| compound | space group | case | theory | result |
|---|---|---|---|---|
| scandium silver germanide (Sc₂AgGe₂) | P4/mbm | - | r2SCAN meta-GGA | unscreened plasma energy of free electrons 3.68 eV; least unscreened plasma energy over polarisations 3.41 eV; lowest plasmon 15.61 eV; sunlight absorbed by an opaque piece 50 %; daylight through a 10 nm film 29 %; width of hyperbolic range 0.00 eV |
| Sr2SiS4 | P21/m | holes | r2SCAN+SOC | Seebeck coefficient at 900 K (doping 1e+18 per cm³) 743 μV/K; Seebeck coefficient at 900 K (doping 1e+19 per cm³) 545 μV/K; Seebeck coefficient at 900 K (doping 1e+20 per cm³) 348 μV/K; Seebeck coefficient at 900 K (doping 1e+21 per cm³) 164 μV/K |
| FrLi(NH₂)₂ | P6₂22 | - | r2SCAN meta-GGA | mean electron mass 0.40 electron masses |
| intermetallic FeCoPd₄Ni₁₀ | C2/m | +0.5% uniaxial strain along [010] | PET-OMat-S (machine-learned potential) | volume 12.2 Å³ per atom |
| calcium iron plutonium oxide (CaFePuO₆) | P3̄1c | - | r2SCAN+U | energy above hull 54 meV/atom; density 5.97 g/cm³; formation energy with spin-orbit coupling -2.548 eV/atom |
| cadmium zinc telluride (Cd₄Zn₃Te₇) | R3m | - | DFT (PBEsol) | lowest optical phonon at the zone centre (negative if imaginary) 18.13 cm⁻¹ |
| Ba5Bi2O10 | Cc | self-trapped electron | r2SCAN meta-GGA | trapping energy 0.60 eV; level below conduction band 1.51 eV; distortion energy 0.91 eV |
| 2H-NbTe₂ | - | - | r2SCAN+rVV10 | states at the Fermi level 0.47 per eV per atom |